Simulation summary

When NbMoTe4 [Amm2] (+1.6% uniaxial strain along [100]) is calculated with r²SCAN+rVV10, the a-axis length is 3.715 angstrom, the lattice parameter b is 13.80 angstrom, the c-axis length is 6.231 angstrom, the mass density is 7.271 g/cc, the ⟨dNN⟩ is 2.742 angstrom and the smallest first-neighbour distance of niobium is 2.788 angstrom.